r2SCAN+rVV10 shifted to the HSE06 gap run on CsMnS2 (space group C2/c) finished: calculated offset of the absorption onset above the band gap = 0.21 eV, direct optical absorption onset E_onset at 10 μm⁻¹ = 3.07 eV, direct absorption coefficient at 589 nm = 2.1 per μm, limiting efficiency of a 0.5-micrometre-thick solar cell based on the direct absorption spectrum = 26.2 %
r2SCAN+U shifted to the HSE06 gap run on tetragonal bismuth nickel oxide BiNiO4 (space group I41md, #109) finished: calculated offset of the absorption onset above the band gap = 0.32 eV, direct optical absorption onset E_onset at 10 μm⁻¹ = 1.53 eV, direct absorption coefficient at 589 nm = 54 per μm, limiting efficiency of a 0.5-micrometre-thick solar cell based on the direct absorption spectrum = 23.4 %
r2SCAN shifted to the HSE06 gap run on monoclinic FeAsP (space group P21/c, #14) finished: calculated offset of the absorption onset above the band gap = 0.46 eV, direct optical absorption onset E_onset at 10 μm⁻¹ = 2.15 eV, direct absorption coefficient at 589 nm = 6.8 per μm, limiting efficiency of a 0.5-micrometre-thick solar cell based on the direct absorption spectrum = 17.8 %
r2SCAN+rVV10 shifted to the HSE06 gap run on monoclinic rubidium scandium telluride RbSc5Te8 (space group C2/m, #12) finished: calculated offset of the absorption onset above the band gap = 0.48 eV, direct optical absorption onset E_onset at 10 μm⁻¹ = 1.95 eV, direct absorption coefficient at 589 nm = 20 per μm, limiting efficiency of a 0.5-micrometre-thick solar cell based on the direct absorption spectrum = 20.0 %
r2SCAN+rVV10 shifted to the HSE06 gap run on TeCl (space group C2/m) finished: calculated offset of the absorption onset above the band gap = 0.54 eV, direct optical absorption onset E_onset at 10 μm⁻¹ = 2.60 eV, direct absorption coefficient at 589 nm = 1.3 per μm, limiting efficiency of a 0.5-micrometre-thick solar cell based on the direct absorption spectrum = 18.5 %
r2SCAN shifted to the HSE06 gap run on rhombohedral palladium iridium fluoride PdIrF6 (space group R-3, #148) finished: calculated offset of the absorption onset above the band gap = 0.08 eV, direct optical absorption onset E_onset at 10 μm⁻¹ = 2.93 eV, direct absorption coefficient at 589 nm = 5.5 per μm, limiting efficiency of a 0.5-micrometre-thick solar cell based on the direct absorption spectrum = 18.4 %
r2SCAN+rVV10 shifted to the HSE06 gap run on rhombohedral barium arsenide Ba3As2 (space group R-3c, #167) finished: calculated offset of the absorption onset above the band gap = 0.24 eV, direct optical absorption onset E_onset at 10 μm⁻¹ = 2.07 eV, direct absorption coefficient at 589 nm = 13 per μm, limiting efficiency of a 0.5-micrometre-thick solar cell based on the direct absorption spectrum = 26.2 %
r2SCAN+rVV10 shifted to the HSE06 gap run on triclinic TlHS4 (space group P-1, #2) finished: calculated offset of the absorption onset above the band gap = 0.27 eV, direct optical absorption onset E_onset at 10 μm⁻¹ = 2.90 eV, direct absorption coefficient at 589 nm = 0.00 per μm, limiting efficiency of a 0.5-micrometre-thick solar cell based on the direct absorption spectrum = 7.5 %